DFT results

zircon-type HfSiO₄(101) covered by rhombohedral CsICl₂(112̄0) / r²SCAN+rVV10 / work of separation 0.69 J/m² / minimum interfacial distance 2.62 Å / dipole-induced potential shift at the interface -0.44 eV